DFT-r2SCAN run on TiCuGa in Cmcm finished: unit cell volume = 169.0 Å³, number of atoms in the cell = 12
DFT-r2SCAN run on La₂YTaO₇ in Cmmm finished: unit cell volume = 323.9 Å³, number of formula units Z = 2